DFT results

1. Tl₂Y₂ZrSe₆ in #12: HSE06 theoretical band gap 1.52 eV
2. BaSrAuZn in #38: r2SCAN C11 51.4 GPa, C12 24.0 GPa, C13 22.3 GPa, C22 41.4 GPa, C23 22.0 GPa, C33 33.4 GPa
3. ZrMnPt₂, (100) film, about 8 Å thick, with Fe for the outermost Mn: PBEsol+DMFT maximum long-time d-shell magnetic moment in the paramagnetic phase 3.564 μB, largest instantaneous d-electron local moment 3.718 μB
4. Cs3CeF7 in Cm: HSE06 theoretical minimum vertical gap between the valence and conduction bands 5.14 eV, theoretical Eg (with SOC) 4.97 eV, theoretical minimum direct band gap with spin-orbit coupling 4.97 eV
5. h-magnesium monoxide, electrons: r²SCAN+SOC S (300 K, doping 1e+18 cm⁻³) -368 uV/K, S (300 K, doping 1e+19 cm⁻³) -181 uV/K, S (300 K, doping 1e+20 cm⁻³) -53 uV/K
6. Au₂Zn₂In in #139: r2SCAN mean Bader charge on gold atoms -0.79 e, mean Bader charge on zinc atoms 0.43 e, mean Bader charge on indium atoms 0.73 e
7. Y₂Nb₃FeGe₄ in #21: PET-OMat-S (machine-learned potential) cell volume per atom 19.2 Å³/atom
8. NbSi₂/CdSe (0001) Schottky contact: r²SCAN with HSE06 band edges (remark: this method failed a lab check: a barrier's change between two contacts on one III–V crystal; this method failed a lab check: a barrier's change between two nitrides or other such compounds on Si or Ge) Schottky barrier Φn -0.275 eV, Schottky barrier Φp 1.69 eV